{"compound": "CsC2N5", "space_group": "C2/c, monoclinic", "method": "r²SCAN", "largest phonon frequency in the Brillouin zone [cm⁻¹]": 2301, "highest zone-centre LO frequency [cm⁻¹]": 2301, "first moment of the normalized phonon density of states [cm⁻¹]": 624, "Debye temperature Θ_D based on the mean phonon frequency ⟨ω⟩ [K]": 1197, "largest phonon DOS gap [cm⁻¹]": 867, "zero-point energy (ZPE) [meV per atom]": 116.1}
{"compound": "Cs2Th(NO3)6", "space_group": "P21/c", "method": "r²SCAN", "largest phonon frequency in the Brillouin zone [cm⁻¹]": 1595, "highest zone-centre LO frequency [cm⁻¹]": 1591, "first moment of the normalized phonon density of states [cm⁻¹]": 534, "Debye temperature Θ_D based on the mean phonon frequency ⟨ω⟩ [K]": 1024, "largest phonon DOS gap [cm⁻¹]": 461, "zero-point energy (ZPE) [meV per atom]": 99.2}
{"compound": "Ag2MnGaSe4", "space_group": "I-4, tetragonal", "method": "r2SCAN+rVV10", "largest phonon frequency in the Brillouin zone [cm⁻¹]": 245, "first moment of the normalized phonon density of states [cm⁻¹]": 136, "Debye temperature Θ_D based on the mean phonon frequency ⟨ω⟩ [K]": 260, "largest phonon DOS gap [cm⁻¹]": 37, "zero-point energy (ZPE) [meV per atom]": 25.2, "gravimetric heat capacity at constant volume (298 K) [J g⁻¹ K⁻¹]": 0.291}
{"compound": "SrCa2P2", "space_group": "P-3m1, trigonal", "method": "r2SCAN+rVV10", "largest phonon frequency in the Brillouin zone [cm⁻¹]": 341, "highest zone-centre LO frequency [cm⁻¹]": 341, "first moment of the normalized phonon density of states [cm⁻¹]": 180, "Debye temperature Θ_D based on the mean phonon frequency ⟨ω⟩ [K]": 344, "largest phonon DOS gap [cm⁻¹]": 0, "zero-point energy (ZPE) [meV per atom]": 33.4}
{"compound": "monazite-type LaAsO4", "space_group": "P2_1/c, monoclinic", "method": "r²SCAN", "largest phonon frequency in the Brillouin zone [cm⁻¹]": 914, "highest zone-centre LO frequency [cm⁻¹]": 911, "first moment of the normalized phonon density of states [cm⁻¹]": 371, "Debye temperature Θ_D based on the mean phonon frequency ⟨ω⟩ [K]": 712, "largest phonon DOS gap [cm⁻¹]": 265, "zero-point energy (ZPE) [meV per atom]": 69.0}
{"compound": "Y2MgIrO6", "space_group": "P2_1/c, monoclinic", "method": "r²SCAN", "largest phonon frequency in the Brillouin zone [cm⁻¹]": 689, "first moment of the normalized phonon density of states [cm⁻¹]": 350, "Debye temperature Θ_D based on the mean phonon frequency ⟨ω⟩ [K]": 671, "largest phonon DOS gap [cm⁻¹]": 13, "zero-point energy (ZPE) [meV per atom]": 65.0, "gravimetric heat capacity at constant volume (298 K) [J g⁻¹ K⁻¹]": 0.394}
{"compound": "Ba2PtSe", "space_group": "R-3m, rhombohedral", "method": "r2SCAN+rVV10", "largest phonon frequency in the Brillouin zone [cm⁻¹]": 169, "highest zone-centre LO frequency [cm⁻¹]": 166, "first moment of the normalized phonon density of states [cm⁻¹]": 83, "Debye temperature Θ_D based on the mean phonon frequency ⟨ω⟩ [K]": 160, "largest phonon DOS gap [cm⁻¹]": 0, "zero-point energy (ZPE) [meV per atom]": 15.5}
{"compound": "Cs2Mo3O10", "space_group": "C2/c, monoclinic", "method": "r²SCAN", "largest phonon frequency in the Brillouin zone [cm⁻¹]": 983, "first moment of the normalized phonon density of states [cm⁻¹]": 353, "Debye temperature Θ_D based on the mean phonon frequency ⟨ω⟩ [K]": 676, "largest phonon DOS gap [cm⁻¹]": 127, "zero-point energy (ZPE) [meV per atom]": 65.6, "gravimetric heat capacity at constant volume (298 K) [J g⁻¹ K⁻¹]": 0.398}
{"compound": "WRu3", "space_group": "P-6m2", "method": "r²SCAN", "largest phonon frequency in the Brillouin zone [cm⁻¹]": 241, "first moment of the normalized phonon density of states [cm⁻¹]": 168, "Debye temperature Θ_D based on the mean phonon frequency ⟨ω⟩ [K]": 322, "largest phonon DOS gap [cm⁻¹]": 0, "zero-point energy (ZPE) [meV per atom]": 31.2, "gravimetric heat capacity at constant volume (298 K) [J g⁻¹ K⁻¹]": 0.193}
{"compound": "Pt2S3", "space_group": "R-3m, rhombohedral", "method": "r2SCAN+rVV10", "largest phonon frequency in the Brillouin zone [cm⁻¹]": 364, "first moment of the normalized phonon density of states [cm⁻¹]": 236, "Debye temperature Θ_D based on the mean phonon frequency ⟨ω⟩ [K]": 452, "largest phonon DOS gap [cm⁻¹]": 28, "zero-point energy (ZPE) [meV per atom]": 43.8, "gravimetric heat capacity at constant volume (298 K) [J g⁻¹ K⁻¹]": 0.227}
{"compound": "SrGa2Te4", "space_group": "Cccm", "method": "r2SCAN+rVV10", "largest phonon frequency in the Brillouin zone [cm⁻¹]": 240, "first moment of the normalized phonon density of states [cm⁻¹]": 116, "Debye temperature Θ_D based on the mean phonon frequency ⟨ω⟩ [K]": 223, "largest phonon DOS gap [cm⁻¹]": 27, "zero-point energy (ZPE) [meV per atom]": 21.6, "gravimetric heat capacity at constant volume (298 K) [J g⁻¹ K⁻¹]": 0.229}
{"compound": "ZnS", "space_group": "P3m1, trigonal", "measured": "ZnS (zincblende, F-43m): Debye temperature = 315 K; ZnS (β, F-43m): zone-centre LO phonon = 352 cm⁻¹", "method": "r²SCAN", "largest phonon frequency in the Brillouin zone [cm⁻¹]": 343, "highest zone-centre LO frequency [cm⁻¹]": 343, "first moment of the normalized phonon density of states [cm⁻¹]": 213, "Debye temperature Θ_D based on the mean phonon frequency ⟨ω⟩ [K]": 409, "largest phonon DOS gap [cm⁻¹]": 63, "zero-point energy (ZPE) [meV per atom]": 39.6}
{"compound": "NiTiO3", "space_group": "R3c, rhombohedral", "method": "r2SCAN+U", "largest phonon frequency in the Brillouin zone [cm⁻¹]": 774, "first moment of the normalized phonon density of states [cm⁻¹]": 375, "Debye temperature Θ_D based on the mean phonon frequency ⟨ω⟩ [K]": 720, "largest phonon DOS gap [cm⁻¹]": 85, "zero-point energy (ZPE) [meV per atom]": 69.8, "gravimetric heat capacity at constant volume (298 K) [J g⁻¹ K⁻¹]": 0.608}
{"compound": "LiAlSe2", "space_group": "Pna2_1, orthorhombic", "method": "r²SCAN", "largest phonon frequency in the Brillouin zone [cm⁻¹]": 421, "highest zone-centre LO frequency [cm⁻¹]": 421, "first moment of the normalized phonon density of states [cm⁻¹]": 226, "Debye temperature Θ_D based on the mean phonon frequency ⟨ω⟩ [K]": 434, "largest phonon DOS gap [cm⁻¹]": 87, "zero-point energy (ZPE) [meV per atom]": 42.1}
{"compound": "NaC6O2Br4", "space_group": "P2_1/c, monoclinic", "method": "r2SCAN+rVV10", "remark": "may be too low, without LO-TO splitting", "largest phonon frequency in the Brillouin zone [cm⁻¹]": 1583}
{"compound": "tetragonal Ca3Mn2Ge3O12 garnet", "measured": "Ca3Mn2Ge3O12 (garnet): Debye temperature = 480 K (calorimetric)", "method": "r2SCAN+U", "largest phonon frequency in the Brillouin zone [cm⁻¹]": 815, "first moment of the normalized phonon density of states [cm⁻¹]": 377, "Debye temperature Θ_D based on the mean phonon frequency ⟨ω⟩ [K]": 723, "largest phonon DOS gap [cm⁻¹]": 56, "zero-point energy (ZPE) [meV per atom]": 70.1, "gravimetric heat capacity at constant volume (298 K) [J g⁻¹ K⁻¹]": 0.584}
{"compound": "Ba2NiO4", "space_group": "I4/mmm, tetragonal", "method": "r2SCAN+U", "remark": "may be too low, without LO-TO splitting", "largest phonon frequency in the Brillouin zone [cm⁻¹]": 479}
{"compound": "Ta4Rh5Sb5", "space_group": "I-4, tetragonal", "method": "r²SCAN", "largest phonon frequency in the Brillouin zone [cm⁻¹]": 263, "highest zone-centre LO frequency [cm⁻¹]": 263, "first moment of the normalized phonon density of states [cm⁻¹]": 162, "Debye temperature Θ_D based on the mean phonon frequency ⟨ω⟩ [K]": 311, "largest phonon DOS gap [cm⁻¹]": 0, "zero-point energy (ZPE) [meV per atom]": 30.2}
{"compound": "Rb3TaS4", "space_group": "Pnma, orthorhombic", "method": "r2SCAN+rVV10", "largest phonon frequency in the Brillouin zone [cm⁻¹]": 450, "highest zone-centre LO frequency [cm⁻¹]": 450, "first moment of the normalized phonon density of states [cm⁻¹]": 155, "Debye temperature Θ_D based on the mean phonon frequency ⟨ω⟩ [K]": 297, "largest phonon DOS gap [cm⁻¹]": 223, "zero-point energy (ZPE) [meV per atom]": 28.8}
{"compound": "TiRhSn", "space_group": "Cm, monoclinic", "method": "r²SCAN", "largest phonon frequency in the Brillouin zone [cm⁻¹]": 287, "highest zone-centre LO frequency [cm⁻¹]": 280, "first moment of the normalized phonon density of states [cm⁻¹]": 176, "Debye temperature Θ_D based on the mean phonon frequency ⟨ω⟩ [K]": 338, "largest phonon DOS gap [cm⁻¹]": 0, "zero-point energy (ZPE) [meV per atom]": 32.7}
{"compound": "YScSi2O7", "space_group": "C2, monoclinic", "method": "r²SCAN", "largest phonon frequency in the Brillouin zone [cm⁻¹]": 1128, "highest zone-centre LO frequency [cm⁻¹]": 1128, "first moment of the normalized phonon density of states [cm⁻¹]": 465, "Debye temperature Θ_D based on the mean phonon frequency ⟨ω⟩ [K]": 892, "largest phonon DOS gap [cm⁻¹]": 148, "zero-point energy (ZPE) [meV per atom]": 86.5}
{"compound": "BaInAlTe4", "space_group": "P4/nbm, tetragonal", "method": "r2SCAN+rVV10", "largest phonon frequency in the Brillouin zone [cm⁻¹]": 329, "highest zone-centre LO frequency [cm⁻¹]": 329, "first moment of the normalized phonon density of states [cm⁻¹]": 121, "Debye temperature Θ_D based on the mean phonon frequency ⟨ω⟩ [K]": 233, "largest phonon DOS gap [cm⁻¹]": 86, "zero-point energy (ZPE) [meV per atom]": 22.6}
{"compound": "AgNiF6", "space_group": "P21/c", "method": "r2SCAN+U", "largest phonon frequency in the Brillouin zone [cm⁻¹]": 598, "highest zone-centre LO frequency [cm⁻¹]": 598, "first moment of the normalized phonon density of states [cm⁻¹]": 282, "Debye temperature Θ_D based on the mean phonon frequency ⟨ω⟩ [K]": 540, "largest phonon DOS gap [cm⁻¹]": 27, "zero-point energy (ZPE) [meV per atom]": 52.4}
{"compound": "In2HfSe3", "space_group": "P21/m", "method": "r2SCAN+rVV10", "remark": "may be too low, without LO-TO splitting", "largest phonon frequency in the Brillouin zone [cm⁻¹]": 210}